Calculated properties

Task: estimate the PET-MAD-S 1.6 (machine-learned potential) result for F6K2NaZn in No. 225.
Answer: volume of the conventional unit cell 556.6 Å³, number of formula units Z 4 and volume per atom 13.91 Å³

Q: What does PET-OMAD-S (machine-learned potential) give for TaW3 in No. 71?
A: The volume of the unit cell is 129.0 Å³ and the number of atoms in the cell is 8.

Q: What does DFT (LDA) give for GeSi2 in No. 119?
A: The volume of the conventional unit cell is 242.8 Å³, the number of formula units Z is 4 and the volume per atom is 20.24 Å³.

Q: What does r2SCAN+rVV10 give for Bi2PdSr6 in No. 189?
A: The unit cell volume (Z = 1) is 329.9 Å³.